| crystal | symmetry | method | remark | result |
|---|---|---|---|---|
| MgBeSn2As4 | I-4 | B3LYP | - | volume of the conventional unit cell (16 atoms) 412.0 Å³; volume per atom 25.75 Å³ |
| tetragonal Cs₃Ag₂Cl | P4/mmm, No. 123 | hybrid DFT (HSE06) | - | conventional cell volume 260.0 Å³; number of formula units Z 1 |
| rhombohedral GaGeBi | R-3m, No. 166 | optPBE-vdW | - | unit cell volume (hexagonal axes) 551.3 Å³; number of atoms in the cell 18 |
| monoclinic Sn₆SSe₃Te₂ | C2/m, No. 12 | DFT-LDA | - | unit-cell volume 643.8 Å³; number of formula units Z 2; volume per atom 26.83 Å³ |
| Ti4Pt3NiGe4 | R3m | SCAN | - | volume of the unit cell (hexagonal axes) 595.5 Å³; number of formula units Z 3 |
| tetragonal PdAuZn | I4mm, No. 107 | HSE12s | doubtful: it relaxed to a cell whose proportions differ from the given one's by over 8% | unit cell volume 92.49 Å³; number of atoms in the cell 6 |
| orthorhombic HfNbTi₂O₈ | Pmmm, No. 47 | PET-OMat-S (machine-learned potential) | - | unit-cell volume 140.0 Å³; number of formula units Z 1; volume per atom 11.67 Å³ |
| tetragonal Mn₄FePtNi₄ | P4mm, No. 99 | PET-OMat-S (machine-learned potential) | doubtful: it relaxed to a cell whose proportions differ from the given one's by over 8% | volume of the unit cell 126.7 Å³; number of atoms in the cell 10 |
| monoclinic SrCuO₂ | P2₁/m, No. 11 | DFT (PBEsol) | - | unit cell volume 112.8 Å³; number of atoms in the cell 8 |
| FeB-type LaSi | Pnma | PET-MAD-S 1.6 (machine-learned potential) | - | volume of the conventional unit cell 203.9 Å³; number of atoms in the cell 8 |
| monoclinic BeGa₄S₇ | C2, No. 5 | DFT (r2SCAN) | - | volume of the unit cell (24 atoms) 487.0 Å³ |
| LuCoTe | F-43m | DFT (r2SCAN) | - | volume of the unit cell (12 atoms) 234.0 Å³ |